| compound | symmetry | theory | remark | magnetic moment [μB per formula unit] |
|---|---|---|---|---|
| FeTiTaO6 | P42nm, No. 102 | r2SCAN+U | - | 0.00 |
| Fr2CaZn3F12 | R-3m, No. 166 | r2SCAN | - | 2.00 |
| Lu4In2O9 | P-3c1, No. 165 | r2SCAN+rVV10 | - | 0.00 |
| Cu3BSe4 | I-42m, No. 121 | HSE06 | - | 0.4 |
| NiCd15Sn16As24P8 | P1, No. 1 | r2SCAN+rVV10 | - | 0.00 |
| MgNi6SnN2 | Fm-3m, No. 225 | r2SCAN | - | 0.00 |
| Mg5SeS4 | R-3m, No. 166 | r2SCAN+rVV10 | - | 0.00 |
| FeAu | P4/nmm, No. 129 | r2SCAN | - | 3.0 |
| Na3Mg2FeO6 | C2/m, No. 12 | r2SCAN+U | - | 3.0 |
| GeSeS | Pmmn | r2SCAN+rVV10 | - | 0.00 |
| K2TeO3 | P-3 | r2SCAN | - | 0.00 |
| Fe2NiB2 | P2/m | MGGAC | another spin order may be lower | 5.42 |